Compound & Symmetry & Theory & Thermal expansion along c at 300 K by r2SCAN [10⁻⁶/K] \\
\hline
TbB3O6 (terbium metaborate) & Pca2_1 & r²SCAN, quasi-harmonic to first order & 4.3 \\